Calculations on trigonal Ba₂ZnF₆ (No. 164) with r2SCAN yield a density of 5.778 g/cm³, a mean distance to the nearest neighbour of 2.189 Å, a lattice constant a of 5.788 Å, a lattice constant c of 4.498 Å and a mean distance from the Zn site to its 6 nearest neighbours of 2.026 Å.

With r2SCAN, we obtain for TaFe4Pt (F-43m) an interband ε2 (0.5 eV) of 83, an interband ε2 (0.75 eV) of 87, an interband ε2 (1 eV) of 56, an interband ε2 (1.25 eV) of 39, an interband ε2 (1.5 eV) of 35 and an interband ε2 (2 eV) of 27.

Calculations on tetragonal Hf₄SiAs (No. 124) with r2SCAN yield an interband ε2 (3 eV) of 16 and an interband ε2 (5 eV) of 9.7.

With HSE06, we obtain for monoclinic Li₂SnSiS₄ (No. 8) a theoretical least direct gap of 2.92 eV, a theoretical band gap with spin-orbit coupling of 2.69 eV and a theoretical least direct gap with spin-orbit coupling of 2.75 eV.

Calculations on I4mm BaSrTi₂O₆(110) [perovskite (100)]/I4₁/a SrMoO₄(001) with r2SCAN+rVV10 yield a work of separation of 1.18 J/m², a shortest distance across of 2.19 Å and an interface dipole of 1.02 eV.

With r2SCAN+rVV10 shifted to the HSE06 gap, we obtain for cubic LiBa₄Pa₃S₁₂ (No. 229) a direct absorption at 589 nm of 0.00 per μm and an efficiency of an ideal solar cell 0.5 μm thick by direct absorption of 8.9 %.

With M05-2X, we obtain for hexagonal CaAgSb (No. 186) a theoretical smallest direct gap of 3.714 eV.

Calculations on a Rb interstitial in orthorhombic RTP (RbTiO(PO₄)) (No. 33) (in the growth regime where the defect forms most readily) with r2SCAN with HSE06 band edges (remark: further charges may be stable) yield a formation energy with Fermi level in mid gap of -0.38 eV.

With HSE06, we obtain for monoclinic Be₂Ge₂AsP₃(001) surface (No. 5) (terminated by a half-occupied layer of As, with Be beneath, from the bulk band edges) a surface electron affinity of 3.56 eV.

With r2SCAN+U, we obtain for a random alloy of V0.5Rh0.5O2 (Pmma) a mean sizes of spin moments in atomic spheres (Rh) of 0.29 μB and a mean sizes of spin moments in atomic spheres (V) of 0.71 μB.

With r2SCAN with HSE06 band edges, we obtain for Ta2Si on ZnO(0001) (remark: this method failed its lab check) an electron barrier of -0.75 eV and a hole barrier of 3.25 eV.

Calculations on tetragonal YNi₄P₃ (No. 123) with r2SCAN yield a field gradient Vzz (Y) of -0.70 ×10²¹ V/m², a field gradient's asymmetry (Y) of 0.00, a field gradient Vzz (Ni) of 1.69 ×10²¹ V/m², a field gradient's asymmetry (Ni) of 0.93, a quadrupole coupling size (Ni) of 6.61 MHz and a highest NQR line (Ni) of 3.75 MHz.